DFT results

Within HSE06+D3, Te2Se in R3m, no. 160 is found to have an electronic permittivity of 24.68, a lowest optical vibration at Γ of 67 cm⁻¹ and a highest vibration at Γ, with the longitudinal shift of 221 cm⁻¹.
Within r²SCAN, Ba6AgGa2 in Immm, no. 71 is found to have a nearest neighbours (Ga–Ga) of 2.54 Å, a nearest neighbours (Ba–Ga) of 3.25 Å and a nearest neighbours (Ba–Ag) of 3.54 Å.